crystal & symmetry & method & remark & mixing energy relative to PbAt$_{2}$ and PbI$_{2}$ in the P63mc structure [meV/atom] \\
\hline
PbAtI & Cm, no. 8 & HSE06 hybrid DFT & doubtful: it includes the strain energy of another functional's geometry & 0.500 \\